Formula  Space group  System  Method  Remark  Formation energy with Fermi level in mid gap [eV]
barium hexafluoroplumbate (BaPbF6)  No. 148  Pb-on-Ba antisite, at the chemical potential limit most favorable to the defect  r2SCAN with HSE06 band edges  further charges may be stable  0.19
matlockite-type bismuth chloride oxide  -  Cl self-interstitial, at the chemical potential limit most favorable to the defect  r2SCAN+rVV10 with HSE06 band edges  -  3.65
Al2BaO7Sb2  No. 155  H interstitial, at the chemical potential limit most favorable to the defect  r2SCAN with HSE06 band edges  further charges may be stable  0.83
barium diselenide (BaSe2)  No. 15  Br substituting for Se, at the chemical potential limit most favorable to the defect  r2SCAN+rVV10 with HSE06 band edges  -  0.62
Bi2OS2  P4/nmm  interstitial S, in the growth that favours it most  r2SCAN+rVV10 with HSE06 band edges  -  1.79
GeSe3Tl2  No. 2  Ge self-interstitial, at the chemical potential limit most favorable to the defect  r2SCAN+rVV10 with HSE06 band edges  further charges may be stable  1.46
Bi2In4S9  No. 165  In vacancy, Wyckoff position 4d (1/3, 2/3, 0.32), most favorable growth conditions for the defect  r2SCAN with HSE06 band edges  -  0.91
BiPSr2Zn  No. 11  La substituting for Sr, Wyckoff position 2e (0.23, 0.25, 0.97), at the chemical potential limit most favorable to the defect  r2SCAN+rVV10 with HSE06 band edges  -  0.65
SrCaZnP2  Cmc21  Li on Zn's site, in the growth that favours it most  r2SCAN with HSE06 band edges  -  0.23
Ca2N2Zn  No. 139  Al substituting for Zn, at the chemical potential limit most favorable to the defect  r2SCAN with HSE06 band edges  -  1.46
In3AlN4  Cm  In vacancy, site 2a at 0.24 0 0.91, in equilibrium with the phases into which the crystal would decompose  r2SCAN with HSE06 band edges  further charges may be stable  4.62
BaTeO3  P21/m  N on O's site, site 2e at 0.85 0.25 0.89, in the growth that favours it most  r2SCAN with HSE06 band edges  further charges may be stable  3.60
CuPSe5Ti  No. 2  F substituting for Se, 2i site, fractional coordinates 0.28, 0.44, 0.67, growth regime where this defect forms most readily  r2SCAN+rVV10 with HSE06 band edges  -  1.40
InGa3N4  P3m1  interstitial N, in equilibrium with the phases into which the crystal would decompose  r2SCAN with HSE06 band edges  -  3.59
BaP3Pt2  No. 14  Ge substituting for P, Wyckoff position 4e (0.28, 0.62, 0.58), at the chemical potential limit most favorable to the defect  r2SCAN with HSE06 band edges  further charges may be stable  0.58
kyanite (Al2SiO5)  P-1  Al vacancy, site 2i at 0.04 0.32 0.3, in the growth that favours it most  r2SCAN with HSE06 band edges  further charges may be stable  1.81